Calculations on ordered In0.25Ga0.75N (P-43m) with r²SCAN yield a powder d_eff of 1.28 pm/V, a d_max for E(2ω) ∥ E(ω) of 1.74 pm/V, an optical index n of 2.48 and a Miller coefficient of 0.009 pm/V.
With PBEsol+DMFT, we obtain for FeCo5Ga2 (I4/mmm) a largest screened d-shell local moment in the paramagnetic phase of 2.519 μB and a largest instantaneous d-electron local moment of 2.752 μB.
With r²SCAN+D3(BJ), we obtain for Hf2ZrS4Se2 (Cm) an orientationally averaged effective hole mass (harmonic average) of 0.365 m_e.
With r²SCAN, we obtain for CdZnGe2As4 (I-4) a heat capacity per unit mass at constant volume and 298 K of 0.301 J/g·K.
With r²SCAN, we obtain for HfZrTiPd4As4 (Pm) a stiffness coefficient c46 of 0.0 GPa.
Calculations on Ti10SiSb5 (I422) with PBEsol, at 300 K with vibrations yield a PBEsol volume at room temperature including vibrational effects of 17.64 Å³ per atom.
With r²SCAN+rVV10, we obtain for Cs2InSbI6 (R-3) a density of electronic states at ε_F of 0.004 per eV per atom.
Calculations on RbNaTiO3 (C2/c) with r²SCAN yield a main component V_zz of the EFG tensor at Rb of 6.95 ×10²¹ V/m², a η_Q(Rb) of 0.19, an absolute value of eQV_zz/h at the rubidium nucleus of 22.4 MHz, a frequency of the uppermost Rb NQR line of 11.3 MHz, a main component V_zz of the EFG tensor at Na of -0.84 ×10²¹ V/m² and a η_Q(Na) of 0.10.
Calculations on ScF3 (P6/mmm) with r²SCAN yield a ΔE_f of -4.25 eV atom⁻¹. As measured, ScF3 (Pm-3m) has a formation enthalpy of -1629.2 kJ/mol (298 K).
With r²SCAN, we obtain for ZrAlB4 (P6/mmm) a mean ε2 over 800–2500 nm (interband only, no Drude term) of 14.
With G0W0 with spin-orbit coupling, we obtain for Zn2GeSiP4 (I-4) a calculated energy band gap of 2.05 eV.
With HSE, we obtain for KLa2NbO6 (C2/m) a calculated energy band gap of 5.31 eV.
With r²SCAN, we obtain for ordered Ta0.5Nb0.5Zn (P4/mmm) a mean ε2 over 800–2500 nm (interband only, no Drude term) of 25.
With r²SCAN, we obtain for Cd2Hg2SeTe3 (Pmm2) a lowest zone-center optical phonon frequency (negative if imaginary) of 21.63 cm^-1, an orientation-averaged phonon thermal conductivity at room temperature of 0.957 W m⁻¹ K⁻¹ and an isotropic average of the lattice thermal conductivity tensor at room temperature in the absence of isotopic disorder of 0.960 W m⁻¹ K⁻¹.
With r²SCAN, we obtain for a chemically disordered alloy of Sr(RuxAs1−x)2O6 (x = 0.25) (P-31m) a mass per unit volume of 4.99 g/cm³ and a volume in excess of the Vegard's law prediction of 0.2 %.
Calculations on RhSn2 (I4/mcm) with GGA-PBEsol yield a ΔE_f of -0.46 eV atom⁻¹.
Calculations on C2H4S2 (Pna21) (+2.25% shear strain between [010] and [100]) with B3LYP (remark: doubtful: the cell may not be fully relaxed) yield a calculated energy band gap of 3.54 eV.
Calculations on Ni8Ir2Ge (C2/m) with r²SCAN yield a calculated SOC-corrected band gap of 0.00 eV.
With HSE06 + SOC, we obtain for n-type carriers in BaI2 (P-62m) a Seebeck coefficient S at T = 900 K and doping concentration 1e+18 cm⁻³ of -553 μV/K, a Seebeck coefficient S at T = 900 K and doping concentration 1e+19 cm⁻³ of -356 μV/K and a Seebeck coefficient S at T = 900 K and doping concentration 1e+20 cm⁻³ of -171 μV/K.
Calculations on Mg2ZnRuO6 (R3) with r²SCAN yield a mean on-site interatomic force constant (IFC) for Mg of 158 N/m, a mean on-site interatomic force constant (IFC) for Zn of 139 N/m, a mean on-site interatomic force constant (IFC) for Ru of 567 N/m and a mean on-site interatomic force constant (IFC) for O of 193 N/m.
With HSE06 + SOC, we obtain for p-type conduction in Al2GeSe (I-42d) a Seebeck coefficient S at T = 900 K and doping concentration 1e+18 cm⁻³ of 758 μV/K, a Seebeck coefficient S at T = 900 K and doping concentration 1e+19 cm⁻³ of 560 μV/K, a Seebeck coefficient S at T = 900 K and doping concentration 1e+20 cm⁻³ of 362 μV/K and a Seebeck coefficient S at T = 900 K and doping concentration 1e+21 cm⁻³ of 172 μV/K.
With r²SCAN+rVV10, we obtain for Cd(NH3)2I2 (C2/m) an effective mass of holes in the c direction of 0.51 m_e, a m*_h,b of 1.9 m_e and a hole effective mass along the a axis of 4.0 m_e.
With r²SCAN, we obtain for half-Heusler TbPtSb a mean phonon frequency ⟨ω⟩ for Tb atoms of 125 cm^-1, a mean phonon frequency ⟨ω⟩ for Pt atoms of 91 cm^-1 and a mean phonon frequency ⟨ω⟩ for Sb atoms of 132 cm^-1.
With HSE, we obtain for TaRuO4 (Cmmm) a highest spin moment of any atom of 0.757 μB.